DFT results

monoclinic Li4ZnNpO6 in C2, monoclinic
functional: r2SCAN
convex hull distance ΔE_hull: 41 meV/atom
crystal binding energy relative to isolated atoms: 4.85 eV atom⁻¹
ρ: 6.02 g cm⁻³
heat of formation with spin-orbit effects included: -2.445 eV atom⁻¹

orthorhombic Hf4RhPd in Cmmm, orthorhombic
functional: r2SCAN
CIE 1976 lightness: 80
CIE 1976 a* coordinate: 1
b* value: 4
C*: 5

tetragonal ErRh2B2C in I4/mmm, tetragonal
functional: r2SCAN
bulk modulus B: 218 GPa

tetragonal YCuBi2 in P4/nmm, tetragonal
functional: r2SCAN+rVV10
ħω_p: 5.21 eV
RMS Fermi velocity: 9.85 ×10⁵ m/s
figure of merit ρ0λ: 19.5 ×10⁻¹⁶ Ω m²
minimum plasma frequency: 3.06 eV
maximum plasma frequency: 6.00 eV
ρλ product along the best axis: 15.5 ×10⁻¹⁶ Ω m²

monoclinic Cs3DyF6 in C2/m, monoclinic
functional: r2SCAN
Dy–F nearest-neighbor distance: 2.18 Å
Cs–F nearest-neighbor distance: 2.90 Å

amorphous Si0.56Mg0.44Ox
functional: r2SCAN+rVV10
remark: a learned potential made the glass
mass density: 2.72 g cm⁻³

P, two-dimensional (2D) nanosheet
functional: EV93
E_vac − E_CBM: 3.74 eV

monoclinic SnPb5SeTe3S2 in Pm, monoclinic
functional: PET-OMat-S (machine-learned potential)
formation energy: -0.43 eV atom⁻¹

hexagonal Ru5Ni in P-6m2, hexagonal
functional: MACE-MPA-0 (machine-learned potential)
min. optical phonon freq. at Γ (imag. as negative): 81.60 cm⁻¹

tetragonal Sr2PdPt3Zn4 in P-4m2, tetragonal
functional: r2SCAN
Im ε_inter at ħω = 0.5 eV: 51
Im ε_inter at ħω = 0.75 eV: 46
Im ε_inter at ħω = 1 eV: 35
Im ε_inter at ħω = 1.25 eV: 30
Im ε_inter at ħω = 1.5 eV: 28
Im ε_inter at ħω = 2 eV: 18

Sr2PdO3 in Immm, electrons
functional: HSE06 + spin-orbit coupling
S (300 K, doping 1e+18 cm⁻³): -605 μV K⁻¹
S (300 K, doping 1e+19 cm⁻³): -408 μV K⁻¹
S (300 K, doping 1e+20 cm⁻³): -213 μV K⁻¹
S (300 K, doping 1e+21 cm⁻³): -48 μV K⁻¹

Sc13In2 in P-1
functional: r2SCAN
resistivity–mean free path product along the worst axis: 52.3 ×10⁻¹⁶ Ω m²
degree of spin polarization of the current: -9 %

monoclinic Mg8Ir2Ga in C2/m, monoclinic
functional: r2SCAN
average Bader volume of Mg: 6.9 Å³
average Bader volume of Ir: 50.5 Å³
average Bader volume of Ga: 44.2 Å³

monoclinic YAgZn11 in C2/m, monoclinic
functional: r2SCAN
yttrium 4d occupation number per atom: 3.0
occupied Y 4d band center relative to the Fermi level: -2.00 eV
silver 4d occupation number per atom: 9.8
occupied Ag 4d band center relative to the Fermi level: -5.69 eV
zinc 3d occupation number per atom: 10
occupied Zn 3d band center relative to the Fermi level: -7.68 eV

trigonal TiBr2 in P-3m1, trigonal
functional: r2SCAN+U+rVV10
ab-plane hole mass: 4.6 m_0

tetragonal Zr3GeO8 in I-42m, tetragonal, +1.6% uniaxial strain along [001]
functional: HSE06+BSE
Eb (lowest direct exciton): 0.577 eV
excitation energy of the lowest-lying bright excitonic state: 5.393 eV
BSE refractive index at 589 nm: 2.229